First-principles data

formula, symmetry, theory, result
chalcopyrite ZnGeP2, I-42d, r²SCAN, unit cell volume (Z = 4) 318.4 Å³; volume per atom 19.90 Å³
Cr2Al2Se5, R-3m, r2SCAN+rVV10, unit cell volume (hexagonal axes) 602.1 Å³; number of formula units Z 3
Cu4Pd3Zn, Im-3m, PET-OMat-S (machine-learned potential), cell volume 215.6 Å³; number of formula units Z 2
Cu2ScLuO2Te2, P4mm, r²SCAN, cell volume (8 atoms) 139.1 Å³
FeV7Ti2, P4/mmm, r²SCAN, unit cell volume 138.3 Å³; number of atoms in the cell 10; volume per atom 13.83 Å³
Cu2SiS3, Cmc21, GGA-PBEsol, conventional cell volume 409.4 Å³; number of atoms in the cell 24; volume per atom 17.06 Å³
CuZr4Sb7, P4bm, r²SCAN, cell volume V (48 atoms) 1105 Å³; volume per atom 23.03 Å³
Au3Cu, P63/mmc, MACE-MPA-0 (machine-learned potential), conventional cell volume (8 atoms) 134.0 Å³
SnSrLi2Se4, I-42m, MACE-MPA-0 (machine-learned potential), unit cell volume (16 atoms) 416.3 Å³
ZnCd6Te7, R3m, r²SCAN, unit cell volume (hexagonal axes) 1443 Å³; number of formula units Z 3; volume per atom 34.37 Å³
Ga3Rh2Li3, R3m, r²SCAN, "unit-cell volume (hexagonal axes, Z = 3) 322.6 Å³; volume per atom 13.44 Å³"
AlIn2BN4, R3m, GGA-PBEsol, "cell volume (hexagonal axes, Z = 3) 281.9 Å³"